Calculated properties

Formula & Symmetry & Functional & Result \\
\hline
orthorhombic Bi1 Sb3 Se1 Te5 & Imm2 & DFT-r2SCAN & unit cell volume 634.5 Å³; number of formula units Z 2 \\
trigonal La5 O9 Y1 & P3m1 & DFT-r2SCAN & unit cell volume (Z = 1) 239.4 Å³ \\
rhombohedral Al1 H6 Lu1 & R-3m & MACE-MPA-0+D3(BJ) (machine-learned potential) & unit cell volume (hexagonal axes) 184.6 Å³; number of formula units Z 3 \\
Cd2ZnSe3 & Imm2 & MACE-MPA-0 (machine-learned potential) & unit cell volume 334.7 Å³; number of formula units Z 2; volume per atom 27.89 Å³ \\
monoclinic F6 Fe1 K1 Mo1 & Cm & r2SCAN+U & unit cell volume (18 atoms) 278.8 Å³ \\
tetragonal Ag1 B1 O4 Zn2 & I-42m & MACE-MPA-0 (machine-learned potential) & unit cell volume (16 atoms) 174.0 Å³; volume per atom 10.88 Å³ \\
rhombohedral C2 Mo1 Ti1 V1 & R3m & DFT-PBE & unit cell volume (hexagonal axes, 15 atoms) 168.4 Å³; volume per atom 11.22 Å³ \\
orthorhombic Al8 Co2 Fe1 & Immm & DFT-r2SCAN & unit cell volume (Z = 2) 299.0 Å³ \\
trigonal Cu2 Ni1 & P-3m1 & DFT-PBEsol & unit cell volume 32.76 Å³; number of atoms in the cell 3; volume per atom 10.92 Å³ \\
cubic Hf1 Mn4 W1 & F-43m & MS2 & unit cell volume 303.5 Å³; number of atoms in the cell 24; volume per atom 12.65 Å³ \\
orthorhombic Ag3 Ba3 Cd2 Ga1 Ge6 & F222 & DFT-r2SCAN & unit cell volume (Z = 4) 1414 Å³ \\
hexagonal Pb7 Ru1 Sn1 & P-6 & r2SCAN+SOC & unit cell volume 253.6 Å³; number of atoms in the cell 9; volume per atom 28.18 Å³ \\
tetragonal Pd9 Sb1 Ti2 & P4/mmm & DFT-r2SCAN & unit cell volume 183.1 Å³; number of atoms in the cell 12; volume per atom 15.26 Å³ \\
tetragonal Al1 B1 Ga2 N4 & P-42m & DFT-HSE06 & unit cell volume 76.35 Å³; number of atoms in the cell 8; volume per atom 9.543 Å³ \\
monoclinic S3 Se1 Sn2 & Cm & PBE+D3(BJ) & unit cell volume 279.9 Å³; number of formula units Z 2; volume per atom 23.33 Å³ \\
orthorhombic Pt1 Rh1 V1 W1 & Pmmm & revTPSS & unit cell volume 56.27 Å³; number of atoms in the cell 4 \\